1. YSc2Ti3B12 (P6mm): r2SCAN 300 K resistivity of 8-nm-wide square nanowires from r2SCAN, corrected for spin-orbit interaction where applicable 20.3 uOhm cm, r2SCAN Drude scattering time τ of electrons at 300 K, including any SOC correction 21.4 fs, phonon contribution to the electrical resistivity at 77 K (Ziman formula) 0.39 uOhm cm, r²SCAN intraband plasma frequency with spin-orbit coupling correction, if any 4.38 eV, r2SCAN phonon-limited temperature coefficient of resistivity α at 300 K with any correction for spin-orbit coupling 0.541 % per K, maximum-to-minimum directional resistivity ratio from r2SCAN with any spin-orbit coupling correction 1.87
2. Nb3Ga2 (P4/mbm): r2SCAN 300 K resistivity of 8-nm-wide square nanowires from r2SCAN, corrected for spin-orbit interaction where applicable 24.0 uOhm cm, r2SCAN Drude scattering time τ of electrons at 300 K, including any SOC correction 18.8 fs, phonon-limited resistivity at 77 K from the Ziman formula (r2SCAN, including any spin-orbit correction) 2.55 uOhm cm, r²SCAN intraband plasma frequency with spin-orbit coupling correction, if any 3.72 eV, r2SCAN phonon-limited temperature coefficient of resistivity α at 300 K with any correction for spin-orbit coupling 0.371 % per K, maximum-to-minimum directional resistivity ratio from r2SCAN with any spin-orbit coupling correction 2.15